First-principles data

| Compound | Symmetry | System | Functional | Remark | Result |
|---|---|---|---|---|---|
| InSnF3 | Cmc21, orthorhombic | - | r²SCAN+rVV10 | - | volume 18.3 Å³/atom |
| CoRuAlSi | Pmmm, orthorhombic | - | HSE06 hybrid DFT | - | calculated band gap 0.00 eV |
| GdAg2InO4 | P-3m1 | - | r2SCAN meta-GGA | - | mean Bader charge (Ag) 0.50 e; mean Bader charge (Gd) 2.11 e; mean Bader charge (In) 1.94 e; mean Bader charge (O) -1.26 e |
| Zr2TiN3 | Immm, orthorhombic | - | r2SCAN meta-GGA | metallic, and in good metals electrons carry most of the heat | electronic thermal conductivity by Wiedemann Franz at 300 K (PBEsol) 41 W/(m K); bulk over shear modulus 1.64; longitudinal sound speed 8.47 km/s; transverse sound speed 4.91 km/s; mean sound speed 5.45 km/s; Debye temperature 723 K; minimum lattice thermal conductivity 2.0 W/(m K) |
| CuNiF5 | Immm, orthorhombic | - | HSE06 hybrid DFT | - | calculated band gap 2.57 eV |
| C7H12Cl3NO4 | P-1, triclinic | - | r²SCAN+rVV10 | - | nearest neighbours (H–O) 1.01 Å; nearest neighbours (H–N) 1.03 Å; nearest neighbours (C–H) 1.09 Å; nearest neighbours (C–O) 1.22 Å; nearest neighbours (C–C) 1.52 Å; nearest neighbours (C–Cl) 1.77 Å |
| RhCu2Al4 | I4/mmm | - | MS1 | - | volume 14.5 Å³/atom |
| Mn2(SO4)(OH)2 | C2/c, monoclinic | - | r²SCAN+U | - | elastic constant (C46) 3.5 GPa |
| SrPt2SnGe | P4/nmm, tetragonal | - | r2SCAN meta-GGA | - | mean Bader charge (Sr) 1.44 e; mean Bader charge (Pt) -1.14 e; mean Bader charge (Sn) 0.48 e; mean Bader charge (Ge) 0.36 e |
| MgZrN2 | I41/amd | Zr on Mg's site, in the growth that favours it most | r²SCAN with HSE06 band edges | further charges may be stable; Its formation energy is below zero at every Fermi level, so either the crystal takes up this defect in bulk, or a competing phase that would limit it isn't listed | formation energy with Fermi level in mid gap -1.91 eV |
| TlCa2MnCl8 | P2/m, monoclinic | - | r²SCAN+U+rVV10 | - | nearest neighbours (Mn–Cl) 2.53 Å; nearest neighbours (Ca–Cl) 2.72 Å; nearest neighbours (Tl–Cl) 2.79 Å |
| Ca2TiO4 | P4122 | - | r2SCAN meta-GGA | - | mean electron effective mass 1.44 m_e |
| CoNb3(PO4)6 | P1 | - | HSE06 hybrid DFT | - | calculated band gap 3.31 eV |
| Cu2F3 | Imm2, orthorhombic | - | r²SCAN+U | - | permittivity at 633 nm (ε1) 2.9; permittivity at 633 nm (ε2) 0.99 |
| Ni2Pd3 | C2/m | - | r2SCAN meta-GGA | - | calculated band gap 0.00 eV |
| SrCdInGa2 | I-4m2, tetragonal | - | r2SCAN meta-GGA | - | wavelength (dip in reflectance) 410 nm; reflectance (dip in reflectance) 57 % |